DFT results

At the r2SCAN meta-GGA level, In5PdMg2 (space group #63) shows a states at the Fermi level of 0.33 per eV per atom.